Computed values

With HSE06, we obtain for InCs2SbCl6 (space group Fm-3m, No. 225) a computed least direct gap of 0.74 eV.
Calculations on InCsCl4 (space group P42/nmc, No. 137) with HSE06 yield a computed least direct gap of 5.10 eV.
With HSE06, we obtain for Pb3(PF6)F5 (space group C2/m) a computed least direct gap of 6.01 eV.
With HSE06, we obtain for Hg2UO4 (space group C2/m) a computed least direct gap of 2.07 eV.